When ZnCu2Pt5Y2 in P4/mbm is calculated with DFT-r2SCAN, the N(EF) is 0.34 per eV per atom.
We ran r2SCAN+rVV10 on RhCrSe4 in C2/m and found that its N(EF) is 0.58 per eV per atom.
When Ti4CoRh3 in P4/mmm is calculated with DFT-r2SCAN, the N(EF) is 0.89 per eV per atom.
We ran r2SCAN+rVV10 on BiPd2Ba in Pmmn and found that its N(EF) is 0.45 per eV per atom.
We ran DFT-r2SCAN on RhRuNiCr in Pmmm and found that its N(EF) is 0.84 per eV per atom.
When GaZnCo2 in I4/mmm is calculated with DFT-r2SCAN, the N(EF) is 0.54 per eV per atom.
We ran DFT-r2SCAN on K3Rb4F8 in C2/m and found that its N(EF) is 1.00 per eV per atom.
We ran DFT-r2SCAN on Pt8Cu2Au in C2/m and found that its N(EF) is 0.99 per eV per atom.
When Mn2Ti3Ge3 in P6_3/mcm is calculated with DFT-r2SCAN, the N(EF) is 0.36 per eV per atom.
We ran DFT-r2SCAN on ZrPd15Sn4 in P4/mmm and found that its N(EF) is 0.20 per eV per atom.
We ran r2SCAN+rVV10 on TaAg2Se4 in P-42m and found that its N(EF) is 0.79 per eV per atom.
We ran r2SCAN+rVV10 on U2CeK2S6 in C2/m and found that its N(EF) is 0.22 per eV per atom.
We ran DFT-r2SCAN on Al6Zn in Cmcm and found that its N(EF) is 0.35 per eV per atom.
When CdTm2Ge2 in P4/mbm is calculated with DFT-r2SCAN, the N(EF) is 0.27 per eV per atom.
We ran DFT-r2SCAN on YIn2Sn2 in Cmcm and found that its N(EF) is 0.48 per eV per atom.
When Fe8La21C12Sb7 in Fm-3m is calculated with DFT-r2SCAN, the N(EF) is 0.44 per eV per atom.
When MoV2Ti2 in C2/m is calculated with DFT-r2SCAN, the N(EF) is 1.25 per eV per atom.
When Al9Fe2 in P2_1/c is calculated with DFT-r2SCAN, the N(EF) is 0.31 per eV per atom.
When PtPdTaTi in P4mm is calculated with DFT-r2SCAN, the N(EF) is 0.51 per eV per atom.
We ran DFT-r2SCAN on Mn2RhIr6 in C2/m and found that its N(EF) is 0.88 per eV per atom.
When Ni3Cu2 in R-3m is calculated with DFT-r2SCAN, the N(EF) is 0.67 per eV per atom.
When Mg6NiAu5 in Cmmm is calculated with DFT-r2SCAN, the N(EF) is 0.30 per eV per atom.
We ran DFT-r2SCAN on SrGa4Sn4 in P42/nmc and found that its N(EF) is 0.32 per eV per atom.
When ZnMg3Y6 in P2_1/m is calculated with DFT-r2SCAN, the N(EF) is 0.94 per eV per atom.